Simulation summary

compound  symmetry  method  remark  magnetic moment per formula unit [μB]
FeIrSi  P-62m  r²SCAN  -  2.95
Ti4TaCrC4  P3m1  HSE  another spin order may be lower  2.68
Cs2AgI  R-3m  HSE  -  0.00
TiVO4  P21/c  TPSS  other calculations of this phase find no net moment  1.00
Rb2CuCl4  Cmce  rev-vdW-DF2  in its own antiferromagnetic order  0.00
Cu3Te  R-3m  r²SCAN  -  0.00
Ba2Nd2Zn2H  I-4  r2SCAN+rVV10  4f moments left out; the magnetic order is undecided  0.80
Hf3TaC4  Pm-3m  r²SCAN  -  0.00
Y2Mn2ReNiSi4  I-4  GGA-PBEsol  doubtful; another spin order may be lower  2.78
SrMnO3  Pnma  r2SCAN+rVV10  -  0.00
ErGeS  P4/nmm  GGA-PBEsol  another spin order may be lower  2.64
MnAuSi2  P4/nmm  r²SCAN  -  0.10
Cs3ScPu2Se6  C2/m  r2SCAN+rVV10  -  10.00
Cu2SCl  Pmn21  r²SCAN  -  0.00
MnPt6Ni5  Immm  GGA-PBEsol  doubtful: two programs disagree under PBEsol; another spin order may be lower  7.88
NaCaAs  Pnma  r2SCAN+rVV10  -  0.00